Computed values

* CaCu2SiTe3S (space group Pc, No. 7): GGA-PBEsol cell volume 414.0 Å³, number of formula units Z 2, volume per atom 25.88 Å³
* MgNi2Al (space group P63/mmc): MS-B86bl unit cell volume 111.4 Å³, number of atoms in the cell 8
* LaPO3 (space group R3m, No. 160): r²SCAN volume of the conventional unit cell (hexagonal axes) 236.2 Å³, number of atoms in the cell 15
* InGaPAs (space group Cm, No. 8): PET-OMat-S+D3(BJ) (machine-learned potential) unit cell volume 387.1 Å³, number of formula units Z 4
* Ge2Si (space group P-3m1, No. 164): PET-OMat-S (machine-learned potential) cell volume V (6 atoms) 135.5 Å³
* KBiZr2O6 (space group P4/mmm, No. 123): CHGNet 0.3.0 (machine-learned potential) cell volume V (Z = 1) 145.1 Å³
* La2I3Cl3 (space group P-6): r2SCAN+rVV10 cell volume V 253.8 Å³, number of formula units Z 1
* tellurium (Te) (space group P3_121, No. 152): r²SCAN unit cell volume 108.4 Å³, number of atoms in the cell 3